Task: estimate the GGA-PBEsol result for V2Al (I4/mmm).
Answer: elastic Debye temperature 601.9 K

Q: What does GGA-PBEsol give for Mg4La2IrRh (Amm2)?
A: The elastic Debye temperature is 239.4 K.

Task: estimate the MACE-MPA-0 (machine-learned potential) result for In4Al2N3P3 (C222).
Answer: elastic Debye temperature 330.8 K

Q: What does GFN1-xTB (tight binding) give for In3Ga4AlN8 (Pm)?
A: The elastic Debye temperature is 367.0 K.

Q: What does GGA-PBEsol give for ZrGa2Al (I-4m2)?
A: The elastic Debye temperature is 464.2 K.

Task: estimate the GGA-PBEsol result for MgTiAu4 (Cmmm).
Answer: elastic Debye temperature 235.8 K